r2SCAN+rVV10 gives WV2C3 (space group No. 194) (partner: Ru(0001)) a work of adhesion to Ru(0001) by r2SCAN+rVV10 of 4.24 J/m².